AlBa2LiMo2O12Sr2 (I4_1/amd, no. 141) by HSEsol -> unit cell volume (160 atoms) 1917 Å³, volume per atom 11.98 Å³
Br2Cl4InSr2Tl (P1, no. 1) by PBEsol -> unit cell volume (10 atoms) 341.2 Å³